Computed values

At the SevenNet-0 (machine-learned potential) level, HfO₆Pb₂Zr (space group #25) shows a volume of the conventional unit cell of 148.9 Å³ and a number of formula units Z of 1.
According to DFT-r2SCAN, Ti4Ru7Sb6 (space group Im-3m) has a unit cell volume of 587.2 Å³, a number of atoms in the cell of 34 and a volume per atom of 17.27 Å³.
At the DFT (LDA) level, InGa3S4 (space group P3m1) shows a unit cell volume of 173.7 Å³ and a number of formula units Z of 1.
According to EAM (force field), Al₂Ni₅Pt₃ (space group #6) has a unit cell volume of 128.0 Å³ and a number of atoms in the cell of 10.
At the r²SCAN+rVV10 level, AsBa₂FO₄ (space group #14) shows a unit cell volume (Z = 4) of 569.6 Å³.
At the DFT-r2SCAN level, Al₃Be₂Ir₅Mn₂Se₁₆ (space group #10) shows a volume of the conventional unit cell (28 atoms) of 567.6 Å³.
At the MACE-MPA-0+D3(BJ) (machine-learned potential) level, AuCl3 (space group P21/c) shows a cell volume V of 431.8 Å³, a number of atoms in the cell of 16 and a volume per atom of 26.99 Å³.
At the DFT-PBE level, BaGe₆Sr (space group #225) shows a unit cell volume of 764.2 Å³ and a number of formula units Z of 4.